Calculated properties

With r²SCAN, we obtain for Pd3TiSi3 (Immm, no. 71) a net magnetization of 0.0 Bohr magnetons per atom.
With HSE06 + spin-orbit coupling, we obtain for electrons in In2Cu2TeS3 (C2, no. 5) a S at carrier concentration 1e+18 cm⁻³ and T = 600 K of -331 μV K⁻¹, a S at carrier concentration 1e+19 cm⁻³ and T = 600 K of -153 μV K⁻¹ and a S at carrier concentration 1e+20 cm⁻³ and T = 600 K of -50 μV K⁻¹.
Calculations on Zr3CO (R-3) with r²SCAN yield a volumetric mass density of 6.718 g/cm3, an average nearest-neighbor distance of 2.278 Å, a unit-cell edge length a of 5.702 Å, a c of 15.89 Å and an average C-site bond length (6 nearest neighbors) of 2.291 Å.
With r2SCAN+U shifted to the HSE06 gap, we obtain for Fe2Y2Ba4O11 (Pmc2_1, no. 26) a theoretical blueshift of the absorption onset from the bandgap of 0.39 eV, a direct-transition absorption onset at α = 10 × 10⁴ cm⁻¹ of 2.88 eV, a direct-transition absorption coefficient α(589 nm) of 0.00 per μm and a maximum theoretical PV efficiency for a 0.5-micrometer-thick absorber (direct absorption only) of 14.3 %.
Calculations on Bi2ZnSr2 (Pbcm, no. 57) with r2SCAN+rVV10 yield a shortest Zn–Bi bond length of 2.68 Å and a shortest Sr–Bi bond length of 3.41 Å.
Calculations on TiV2C2 (R-3m) (double counting: fixed, bands: r2scan, kelvin: 600) with r2SCAN+DMFT at 600 K with a fixed double counting yield a minimum of the magnetic-ion character at the VBM and at the CBM (DMFT, 0 if gapless or if the gap is set by a wide band) of 0.00 %.
Calculations on holes in Bi2Mg6AsN (Fm-3m, no. 225) with r2SCAN + spin-orbit coupling (remark: The undoped crystal's own electrons and holes change the coefficient by 10 μV/K or more up to 10¹⁸ per cm³ at 600 K and up to 10¹⁹ at 900 K, and the second set's often at heavier doping and lower temperature too. Those values, of which some even have their sign reversed, hang on the gap, and on giving electrons and holes the same relaxation time. r2SCAN usually makes a gap too narrow. HSE06 gives these bands a gap of 0.39 eV) yield a largest ratio of power factor to scattering time at 300 K of 11 ×10¹⁰ W/(m K² s), a largest ratio of power factor to scattering time at 600 K of 31 ×10¹⁰ W/(m K² s) and a largest ratio of power factor to scattering time at 900 K of 46 ×10¹⁰ W/(m K² s).
Calculations on WCuO4 (P2_1/c, no. 14) with r²SCAN yield a shortest W–O bond length of 1.83 Å and a shortest Cu–O bond length of 1.86 Å.